MgAs₂O₆ (space group P3̄1m) was studied in GLLB-SC, where its calculated excess of the least direct gap over the band gap in GLLB-SC equals 0.10 eV.